At the BEEF-vdW level, In2BiSb [P4mm] shows a unit-cell volume of 126.3 Å³ and a number of atoms in the cell of 4.
According to r2SCAN, EuHg [Pm-3m] has a unit-cell volume (Z = 1) of 57.46 Å³ and a volume per atom of 28.73 Å³.